DFT results

| Formula | Symmetry | Method | Result |
|---|---|---|---|
| Zr5S4 | I4/m | PET-OMat-S (machine-learned potential) | cell volume V (Z = 2) 367.2 Å³; volume per atom 20.40 Å³ |
| Ba2CaMnSe4 | Pnma | DFT (r2SCAN) | cell volume V 985.0 Å³; number of formula units Z 4 |
| tetragonal La2CrO6 | I-42m | PET-OMAD-S (machine-learned potential) | cell volume V (Z = 2) 289.6 Å³; volume per atom 16.09 Å³ |
| In2Al4Se3S3 | Cm | r2SCAN+rVV10 | cell volume V (Z = 2) 604.5 Å³ |
| cubic Mg2Sr | Fd-3m | hybrid DFT (HSE06) | cell volume V 764.3 Å³; number of formula units Z 8; volume per atom 31.85 Å³ |
| LaPdSb | P63/mmc | r2SCAN+rVV10 | cell volume V (Z = 2) 151.1 Å³ |
| CoBi2FeO6 | C2/m | PET-OMat-S (machine-learned potential) | cell volume V 242.8 Å³; number of atoms in the cell 20; volume per atom 12.14 Å³ |
| orthorhombic Pd4Pt2B | Fddd | DFT (r2SCAN) | cell volume V (56 atoms) 792.4 Å³ |